DFT results

r2SCAN+rVV10 predicts that Rb2PtH6 (rubidium platinum hydride) (Fm-3m) has a crystallographic density Dx of 4.15 g/cm^3, a signed distance to the hull of all other phases (positive above) of -107 meV atom⁻¹ and a cohesive energy of 2.89 eV atom⁻¹.

r2SCAN meta-GGA gives RhAsS (Pmn21) a formation enthalpy of -0.71 eV atom⁻¹.

r2SCAN meta-GGA predicts that YPd7As2 (yttrium palladium arsenide) (I4/mmm) has a shear modulus of 39 GPa and a Young's modulus of elasticity of 107 GPa.

r2SCAN meta-GGA gives Sr2EuSnS4 (strontium europium tin sulfide) (Cmmm) a crystallographic density Dx of 4.47 g/cm^3, a signed distance to the hull of all other phases (positive above) of 55 meV atom⁻¹ and a cohesive energy of 4.52 eV atom⁻¹.